We ran DFT-r2SCAN on YCuSe2 [P1] and found that its electron mass (at 18° from the normal to the ab plane) is 0.37 m_e, its electron mass (at 5° from a) is 0.71 m_e and its electron mass (at 7° from the normal to the ac plane) is 1.1 m_e. When Hg3SbBr3 [Pm] is calculated with r2SCAN+rVV10, the electron mass (along b) is 0.062 m_e, the electron mass (at 17° from a) is 0.36 m_e and the electron mass (at 17° from the normal to the ab plane) is 0.47 m_e. We ran DFT-r2SCAN on CsRbCaH4 [I4mm, no. 107] and found that its electron mass (in the ab plane) is 0.53 m_e. We ran r2SCAN+rVV10 on C5H4O4 [Cmcm, no. 63] and found that its electron mass (along b) is 4.2 m_e, its electron mass (along a) is 4.9 m_e and its electron mass (along c) is 5.8 m_e. When C8H12N2NiO4S [Pmc21] is calculated with r2SCAN+rVV10, the electron mass (along b) is 13 m_e, the electron mass (along c) is 16 m_e and the electron mass (along a) is 25 m_e. When PdPaF6 [P-1] is calculated with r2SCAN+rVV10, the electron mass (along a) is 2.8 m_e. We ran r2SCAN+U on Ni2FeTi3(PO4)6 [R3, no. 146] and found that its electron mass (along c) is 21 m_e. When KPdAsS4 [I4/mcm, no. 140] is calculated with r2SCAN+rVV10, the electron mass (in the ab plane) is 1.0 m_e and the electron mass (along c) is 0.37 m_e.